DFT results

At the DFT (r2SCAN) level, La₂ScHfPt₂ (space group Ibam, orthorhombic) shows a volume per atom of 25.2 Å3/atom.
At the r²SCAN+U level, K2Co(SeO4)2·2H2O (space group P-1) shows a vibrational contribution to the free energy at 50 K of 119 meV per atom, a vibrational contribution to the free energy at 100 K of 117 meV per atom, a vibrational contribution to the free energy at 200 K of 107 meV per atom, a vibrational contribution to the free energy at 298 K of 89 meV per atom, a vibrational contribution to the free energy at 600 K of 6 meV per atom and a vibrational contribution to the free energy at 1000 K of -155 meV per atom.
At the DFT (r2SCAN) level, Rb₂PbO₃ (space group Pnma, orthorhombic) shows a bulk modulus B0 of 44 GPa.
At the r²SCAN+rVV10 level, chalcopyrite copper aluminium ditelluride shows a static relative permittivity of 10.1.
According to r²SCAN+rVV10, a NbAs(001) [I4₁md]/Ni₃S₂(101̄1) [R32] stack has a shortest nearest-neighbour distance across the interface of 2.31 Å.
At the r²SCAN with HSE06 band edges level, Er on Bi's site in Bi6ZnO7(PO4)2 (space group C2) (site 4c at 0.03 0.54 0.74) shows an emission FWHM at room temperature for electron capture in charge state +1 of 0.69 eV.
According to DFT (r2SCAN), La₈Al₂Ge (space group C2/m, monoclinic) has a volume per atom of 31.2 Å3/atom.
According to r²SCAN+rVV10, amorphous In61Zn28Sn11 oxide (remark: a learned potential made the glass; this method failed its lab check; its conductivities tend to be low) has an AF thermal conductivity at 600 K of 0.893 W m⁻¹ K⁻¹.
According to CAM-B3LYP, KNa₂TlBrCl₃ (space group Pm, monoclinic) (+1.5% biaxial strain in the (001) plane) has a softest optical mode frequency at q = 0 (negative if unstable) of 45.67 cm-1.
According to r²SCAN+SOC, NbVF6 (space group Fm-3m) has a local orbital moment on Nb for spin quantisation along the c axis of -0.056 μB, a local orbital moment on V for spin quantisation along the c axis of -0.024 μB, an orbital moment per Nb atom (M ∥ a) of -0.072 μB and an orbital moment per V atom (M ∥ a) of -0.032 μB.
At the r²SCAN+SOC level, mobile holes (h⁺) in Ru₂HfSi (space group Fm3̄m, cubic) (remark: The undoped crystal's own electrons and holes change the coefficient by 10 μV/K or more up to 10¹⁹ per cm³ at 600 K and up to 10¹⁹ at 900 K, and the second set's often at heavier doping and lower temperature too. Those values hang on the gap, and on giving electrons and holes the same relaxation time. HSE06 gives these bands a gap of 0.80 eV) shows a thermopower at room temperature for a doping level of 1e+18 cm⁻³ of 327 uV/K, a thermopower at room temperature for a doping level of 1e+19 cm⁻³ of 158 uV/K and a thermopower at room temperature for a doping level of 1e+20 cm⁻³ of 57 uV/K.
At the DFT-PBEsol level, V₃FeAl₂C₂ (space group P3m1, trigonal) shows a volume per atom of 11.5 Å3/atom.